Computed values

## MoWO₆ (space group P4/n, no. 85)
hybrid DFT (HSE06) results
unit cell volume: 220.3 Å³
number of atoms in the cell: 16

## CsSiSe₃ (space group P1̄, no. 2)
hybrid DFT (HSE06) results
cell volume: 347.6 Å³
number of atoms in the cell: 10
volume per atom: 34.76 Å³

## Li₂CaNpCl₈ (space group P1̄, no. 2)
r2SCAN+rVV10 results
unit cell volume (12 atoms): 313.6 Å³

## Sn3PtS8 (space group R-3m)
PET-OMat-S (machine-learned potential) results
cell volume V (hexagonal axes, 36 atoms): 852.8 Å³

## Tl₂NbO₃F (space group I4mm, no. 107)
vdW-DF2 results
volume of the unit cell (14 atoms): 257.4 Å³

## HfS₂ (space group P6₃/mmc, no. 194)
DFT-LDA results
cell volume (6 atoms): 122.2 Å³
volume per atom: 20.37 Å³

## PtCuAl₂ (space group I4/mmm, no. 139)
DFT (PBEsol) results
conventional cell volume (Z = 2): 108.9 Å³
volume per atom: 13.61 Å³

## Fr₂NaVF₆ (space group C2/m, no. 12)
r2SCAN+U results
conventional cell volume (Z = 4): 718.4 Å³

## Sr₃RuSe₆ (space group R3̄c, no. 167)
DFT (r2SCAN) results
volume of the conventional unit cell (hexagonal axes, 60 atoms): 1532 Å³

## KAlF₄ (space group I4̄m2, no. 119)
r2SCAN+rVV10 results
unit cell volume: 177.9 Å³
number of atoms in the cell: 12

## CsMn₂SbBr₂ (space group P4̄2m, no. 111)
r2SCAN+rVV10 results
volume of the conventional unit cell: 2313 Å³
number of atoms in the cell: 72

## Mg₆AuZn₅ (space group P2/m, no. 10)
DFT (r2SCAN) results
unit-cell volume: 208.1 Å³
number of formula units Z: 1

## AlP (space group P6₃mc, no. 186)
r2SCAN+rVV10 results
unit cell volume (Z = 4): 163.6 Å³

## Re₃Ni (space group P6₃/mmc, no. 194)
DFT (PBE) results
unit-cell volume: 110.6 Å³
number of atoms in the cell: 8

## GaB₃N₂P₂ (space group Cm, no. 8)
DFT (r2SCAN) results
unit cell volume: 354.4 Å³
number of formula units Z: 4

## Hg₂Zn₂S₃Te (space group P3m1, no. 156)
DFT (PBEsol) results
unit cell volume (8 atoms): 193.2 Å³

## Ni₃PdIn₄ (space group Im3̄m, no. 229)
DFT (r2SCAN) results
unit cell volume (16 atoms): 252.4 Å³

## Ge₂ScSb₃Se₄Te₄ (space group C222, no. 21)
DFT (PBE) results
unit cell volume (Z = 2): 822.7 Å³

## RhB (space group P-6m2)
DFT (r2SCAN) results
conventional cell volume (Z = 1): 20.76 Å³

## MgP₄ (space group P2₁/c, no. 14)
r2SCAN+rVV10 results
cell volume V: 195.3 Å³
number of atoms in the cell: 10
volume per atom: 19.53 Å³

## Zn4HgS2Te3 (space group Cm)
DFT (PBEsol) results
unit-cell volume: 506.7 Å³
number of formula units Z: 2

## Zr₃Si₃N₈ (space group C2, no. 5)
MACE-MPA-0 (machine-learned potential) results
unit cell volume (28 atoms): 340.7 Å³

## K₃Ho₂ScTe₆ (space group C2/m, no. 12)
r2SCAN+rVV10 results
unit cell volume: 807.8 Å³
number of atoms in the cell: 24
volume per atom: 33.66 Å³

## C₅H₄F₂OS₂ (space group C2/c, no. 15)
HSE06+D3 results
cell volume: 737.4 Å³
number of formula units Z: 4

## Sn₃PbSSe₂Te (space group Pmm2, no. 25)
PET-OMat-S (machine-learned potential) results
unit-cell volume: 234.3 Å³
number of formula units Z: 1

## TiWO₃ (space group C2/m, no. 12)
DFT (r2SCAN) results
cell volume V (20 atoms): 211.6 Å³

## BiSb (space group R3m)
PET-OMAD-S (machine-learned potential) results
volume of the conventional unit cell (hexagonal axes): 193.4 Å³
number of atoms in the cell: 6

## Mo₃SnTe₈ (space group Pmm2, no. 25)
rev-vdW-DF2 results
volume of the unit cell (Z = 1): 326.0 Å³
volume per atom: 27.16 Å³

## Sr₂TiBiO₆ (space group Fm3̄m, no. 225)
SevenNet-0 (machine-learned potential) results
conventional cell volume (Z = 4): 576.8 Å³
volume per atom: 14.42 Å³

## SbAsSeS₂ (space group P2₁/c, no. 14)
r2SCAN+D4 results
volume of the conventional unit cell: 524.4 Å³
number of atoms in the cell: 20
volume per atom: 26.22 Å³

## Cs₂PbClI₃Br₂ (space group Fmm2, no. 42)
DFT-LDA results
unit cell volume: 1319 Å³
number of atoms in the cell: 36

## Y₃ScO₆ (space group R3, no. 146)
DFT-LDA results
cell volume V (hexagonal axes, Z = 3): 394.8 Å³